formula; space group; theory; cell volume (Z = 4) [Å³]
Ir₂Pd₂CoNi₃Si₄; Fmm2; r2SCAN; 591.8